Calculated properties

We ran HSE06 on KLi2MoF6 [C2] and found that its largest sphere-integrated Mo moment magnitude is 1.75 μB.

We ran r²SCAN and HSE06 on RuAg$_{3}$Ca$_{2}$O$_{6}$ [C2/m] and found that its strongest IR peak position is 564 1/cm, its intensity of the strongest IR band is 3151 km/mol, its total infrared intensity is 9297 km/mol and its maximum polar-mode LO frequency ω$_{LO}$ is 690 1/cm.

We ran r2SCAN on PuCuKS$_{3}$ [Cmcm] and found that its energy above the convex hull is 0.0 meV/atom, its cohesion energy is 4.32 eV atom⁻¹, its ρ$_{calc}$ is 5.16 g/cm³ and its energy of formation including the spin-orbit interaction is -1.517 eV atom⁻¹.

We ran r²SCAN+D4 on ordered W$_{0.25}$Mo$_{0.75}$Se$_{2}$ [P$\bar{6}$m2] and found that its epitaxial strain on MoS$_{2}$(0001) (best simple symmetry-preserving lattice match) is 4.76 %.

When 1L-MoTeS/1L-MoSTe is calculated with r²SCAN+rVV10 with HSE06 band edges (remark: unreliable, as it has next to no gap; this method failed a lab check: barrier for holes), the ΔE$_{v}$ (bottom layer relative to the top layer) is 1.13 eV.

We ran r2SCAN on Sn$_{2}$Cu$_{2}$Ba [P4/nmm] and found that its interband part of Im ε(ω) at a photon energy of 0.5 eV is 36, its interband part of Im ε(ω) at a photon energy of 0.75 eV is 23, its interband part of Im ε(ω) at a photon energy of 1 eV is 19, its interband part of Im ε(ω) at a photon energy of 1.25 eV is 22, its interband part of Im ε(ω) at a photon energy of 1.5 eV is 18 and its interband part of Im ε(ω) at a photon energy of 2 eV is 8.6.

When ordered Rb$_{0.5}$K$_{0.5}$FeCl$_{4}$ [C2/m] is calculated with r²SCAN+U+rVV10, the rubidium 4p occupation number per atom is 6.0, the occupied Rb 4p band centre relative to the VBM is -8.53 eV, the potassium 3p occupation number per atom is 6.0, the occupied K 3p band centre relative to the VBM is -11.33 eV, the iron 3d occupation number per atom is 5.8 and the occupied Fe 3d band centre relative to the VBM is -5.15 eV.

We ran r²SCAN+U+rVV10 shifted to the HSE06 gap on MoMgKCl$_{6}$ [P$\bar{3}$1c] and found that its n(0) is 1.76, its electronic part of the relative permittivity (ε$_{el}$) is 3.09, its n(589 nm) is 1.79, its birefringence in the long-wavelength limit is 0.023, its birefringence value (Δn) at λ = 589 nm is 0.028 and its constringence is 30.